DFT results

Li2NiO2, (0001)-oriented slab, about 10 Å thick, with Ag for the outermost Li
functional: LDA
magnetic moment: 0.27 μB/atom

AlVO3 [R3c]
functional: r2SCAN+U
magnetic moment: 0.40 μB/atom

La2CuGe2 [C2/m]
functional: r2SCAN
magnetic moment: 0.00 μB/atom

Lu2Mn2O5 [Pnnm]
functional: r2SCAN+U
magnetic moment: 0.00 μB/atom

MnO(SO4) [Pnma]
functional: r2SCAN+U
magnetic moment: 0.00 μB/atom

NbSeF2 [Imma]
functional: r2SCAN+rVV10
magnetic moment: 0.00 μB/atom

Y2CoCrO6 [P21/c]
functional: r2SCAN+U
magnetic moment: 0.30 μB/atom

Pt4Ge [I4/mmm]
functional: r2SCAN
magnetic moment: 0.00 μB/atom

Ba12Au6Sn [Im-3]
functional: r2SCAN
magnetic moment: 0.02 μB/atom

Rh2CrIn [Fm-3m]
functional: r2SCAN
magnetic moment: 0.00 μB/atom

Mg3Sn [I4/mmm]
functional: r2SCAN
magnetic moment: 0.00 μB/atom

TaNb3O6 [R-3]
functional: HSE06
magnetic moment: 0.00 μB/atom

Ac5GeTe4 [I4/m]
functional: PBEsol
magnetic moment: 0.00 μB/atom

V14CrIr [Cmmm]
functional: r2SCAN
magnetic moment: 0.04 μB/atom

Ba2ZrWO6 [Fm-3m]
functional: r2SCAN
magnetic moment: 0.00 μB/atom

Cs3GaU3S8 [R-3m]
functional: r2SCAN+rVV10
magnetic moment: 0.40 μB/atom

Ca3NiO4 [R-3c]
functional: r2SCAN
magnetic moment: 0.25 μB/atom

Ba8Rh2N [C2/m]
functional: r2SCAN+rVV10
magnetic moment: 0.05 μB/atom

Li6CuF8 [I4/mmm]
functional: r2SCAN
magnetic moment: 0.07 μB/atom

ZnTi3N2 [P63/mmc]
functional: r2SCAN
magnetic moment: 0.00 μB/atom

CrSeS [P3m1]
functional: HSE06
magnetic moment: 0.77 μB/atom

MnRh14Zn [Amm2]
functional: r2SCAN
magnetic moment: 0.00 μB/atom

Mn3Ta2O8 [I41/a]
functional: r2SCAN+U
magnetic moment: 0.00 μB/atom

Ti2FeNiPd2Al2 [P-4m2]
functional: r2SCAN
magnetic moment: 0.00 μB/atom

Zr2RuGe2 [C2/m]
functional: r2SCAN
magnetic moment: 0.00 μB/atom

K2BaNpSe4 [P2/m]
functional: r2SCAN+rVV10
magnetic moment: 0.38 μB/atom

Ti4NbCo5 [P4/mmm], -1.6% biaxial strain in the (100) plane
functional: rMS-RPBEl
remark: doubtful
magnetic moment: 0.43 μB/atom